Simulation summary

Formula & Space group & System & Functional & Result \\
\hline
CaMg$_2$F$_6$ & C2/m & (010) face, terminated by CaMg$_2$F$_6$ over CaMg$_2$F$_6$, from the bulk band edges & r2SCAN meta-GGA & surface electron affinity 0.72 eV \\
NiPtF$_6$ & R$\bar{3}$ & (01$\bar{1}$2) face, terminated by half a plane of F over 2 F and NiPt, from the bulk band edges & HSE06 hybrid DFT & surface electron affinity 5.76 eV \\
Ca$_2$GaGeAs & P2$_1$/m & (010) face, film 8.3 angstroms in thickness & r2SCAN meta-GGA & surface electron affinity 3.59 eV \\
LiRuF6 & R-3 & (0001) surface, ending in half a plane of Li over 3 F, from the bulk band edges & r2SCAN meta-GGA & surface electron affinity 7.48 eV \\
TlCu$_3$Se$_2$ & - & film, in (100) orientation,, ca. 14 Å thick, outermost selenium exchanged for sulfur & r2SCAN meta-GGA & electron affinity 3.57 eV \\
Ag2GeS3 & Cc & (010) surface, ending in S over GeS, from the bulk band edges & r2SCAN meta-GGA & surface electron affinity 4.76 eV \\
InNbO4 & P2/c & (11-1) surface, ending in O over O and O, from the bulk band edges & r2SCAN meta-GGA & surface electron affinity 3.88 eV \\
Sc$_2$V$_4$O$_9$ & P2/c & (010) face, terminated by 3 O over 4 O, from the bulk band edges & r2SCAN+U & surface electron affinity 4.21 eV \\
Ca6NbO8 & Fm-3m & (100) surface, ending in Ca2NbO4 over O, from the bulk band edges & r2SCAN meta-GGA & surface electron affinity 2.31 eV \\
EuGeS$_3$ & P$\bar{1}$ & (001) face, terminated by 3 S over Eu, from the bulk band edges & HSE06 hybrid DFT & surface electron affinity 3.24 eV \\
CoFeO(PO4) & Pnma & (010) surface, ending in half a plane of Co over O, from the bulk band edges & r2SCAN+U & surface electron affinity 4.57 eV \\
Ba$_4$ZrO$_6$ & R$\bar{3}$c & (01$\bar{1}$2) face, terminated by half a plane of Ba over O, from the bulk band edges & HSE06 hybrid DFT & surface electron affinity -1.37 eV \\
Sr$_2$CaMoO$_6$ & Pmmn & (100) face, terminated by O over O, from the bulk band edges & HSE06 hybrid DFT & surface electron affinity 3.43 eV \\
LiLuF4 & I41/a & (001) surface, 10.5 Å film & HSE06 hybrid DFT & surface electron affinity 1.53 eV \\
Y$_2$Ge$_3$N$_4$O$_3$ & P$\bar{4}$2$_1$m & (100) face, film 11.7 angstroms in thickness & DFT (PBEsol) & surface electron affinity 3.38 eV \\
melilite-type Y$_2$Be$_2$GeO$_7$ & - & (201) face, terminated by half a plane of O over half a plane of O and O, from the bulk band edges & r2SCAN meta-GGA & surface electron affinity 1.56 eV \\